Ta2V2Cr7FeMo4 (space group I-42m, No. 121) by r2SCAN (remark: doubtful) -> density of states within about 0.4 eV of the Fermi level 0.772 states/eV per atom, spin polarisation near the Fermi level -12.69 %, largest spin moment on one atom 2.425 μB
Ti7Co6 (space group R-3m) by BEEF-vdW -> density of states within about 0.4 eV of the Fermi level 1.133 states/eV per atom
Ti4Nb2Ni9 intermetallic (space group Cm, No. 8) by PBEsol -> density of states within about 0.4 eV of the Fermi level 0.919 states/eV per atom, energy of mixing from Ti2Ni3 and Nb2Ni3 in the C2/m structure 2.110 meV/atom
platinum palladium selenide Pt3PdSe8 (space group R-3m, No. 166), +1.8% shear, axes [11-20] and [0001] by HSE06+D3(BJ) -> density of states within about 0.4 eV of the Fermi level 0.065 states/eV per atom